First-principles data

Crystal, Space group, Functional, Remark, Result
cubic lanthanum aluminium oxide, Pm-3m, PET-OMat-S (machine-learned potential), -, conventional cell volume (5 atoms) 55.31 Å³
ordered Cd0.75Hg0.25Se0.5Te0.5, P3m1, PET-OMat-S (machine-learned potential), -, conventional cell volume 265.5 Å³; number of atoms in the cell 8
Y2AuAg3, P4mm, PET-OMat-S (machine-learned potential), -, conventional cell volume (Z = 1) 129.3 Å³
Sr4PtAl6O12, I-43m, r2SCAN meta-GGA, -, conventional cell volume (46 atoms) 803.2 Å³
Mo3ReAsTe7, Pm, r²SCANh, -, conventional cell volume (12 atoms) 336.5 Å³
VRh2Cu, Ama2, r²SCAN+D3(BJ)-ATM+SOC, -, conventional cell volume 206.3 Å³; number of atoms in the cell 16
BaYSi4, Pbam, r2SCAN meta-GGA, -, conventional cell volume 549.4 Å³; number of atoms in the cell 24
PbSn5S6, C2/m, DFT (PBEsol), -, conventional cell volume (24 atoms) 573.7 Å³
diindium trisulfide (In2S3), R-3m, r²SCAN+rVV10, -, conventional cell volume (hexagonal axes) 336.5 Å³; number of formula units Z 3; volume per atom 22.44 Å³
Ba2SbVO6, Pm, DFT (PBEsol), -, conventional cell volume (10 atoms) 174.6 Å³
NaPaOS2, Cmcm, r2SCAN meta-GGA, -, conventional cell volume 399.4 Å³; number of formula units Z 4
BaSc2ZrO6, P2_1/c, DFT (PBEsol), -, conventional cell volume (20 atoms) 302.9 Å³; volume per atom 15.14 Å³
In3GaSe4, I-42m, DFT (PBE), -, conventional cell volume 458.6 Å³; number of formula units Z 2
AlNbO3, P-6m2, r²SCAN+rVV10, -, conventional cell volume (5 atoms) 50.65 Å³
KRhO2, P-3m1, MACE-MPA-0 (machine-learned potential), -, conventional cell volume (4 atoms) 54.18 Å³; volume per atom 13.54 Å³
YVNO, P4/mmm, HSE06 hybrid DFT, -, conventional cell volume 49.46 Å³; number of formula units Z 1; volume per atom 12.36 Å³
SrMn2F6, P-31m, DFT (PBEsol), -, conventional cell volume 135.4 Å³; number of formula units Z 1
Sc8AsP3Te4, R-3m, HISS, -, conventional cell volume (hexagonal axes) 1049 Å³; number of atoms in the cell 48
Zr2Pd2Au, Cmcm, r2SCAN meta-GGA, -, conventional cell volume 366.4 Å³; number of formula units Z 4
AgCu3O2, R-3m, DFT (PBE), -, conventional cell volume (hexagonal axes) 269.4 Å³; number of formula units Z 3
V5Si3, I4/mcm, r2SCAN meta-GGA, -, conventional cell volume 410.6 Å³; number of atoms in the cell 32; volume per atom 12.83 Å³
L12 MnZn3, -, SevenNet-l3i5 (machine-learned potential), not the ground state, conventional cell volume (4 atoms) 55.97 Å³
ordered ScGa0.5Al0.5O3, R3, DFT-LDA, -, "conventional cell volume (hexagonal axes, 30 atoms) 297.8 Å³"
molybdenum monophosphide (MoP), P6_3/mmc, MACE-MPA-0 (machine-learned potential), -, conventional cell volume (Z = 2) 57.70 Å³
MgCu2-type SrAl2, Fd-3m, DFT (PBEsol), -, conventional cell volume 549.5 Å³; number of atoms in the cell 24
TaNb6VC4, P3m1, r2SCAN meta-GGA, -, conventional cell volume 164.3 Å³; number of formula units Z 1
BiTeI, P3m1, revPBE+D3, -, conventional cell volume 108.6 Å³; number of atoms in the cell 3
Mg3IrCu, Cmcm, DFT (PBEsol), -, conventional cell volume 322.8 Å³; number of atoms in the cell 20; volume per atom 16.14 Å³
RuCu4Al3, P3m1, r2SCAN meta-GGA, -, conventional cell volume 105.6 Å³; number of atoms in the cell 8
Li2YInBr6, R3, r²SCAN+rVV10, -, conventional cell volume (hexagonal axes) 859.2 Å³; number of formula units Z 3
ordered Mg0.5Hg0.25Zn0.25S, I-42m, r2SCAN meta-GGA, -, conventional cell volume 361.4 Å³; number of atoms in the cell 16
ScCoSb, Pnma, r2SCAN meta-GGA, -, conventional cell volume (Z = 4) 216.2 Å³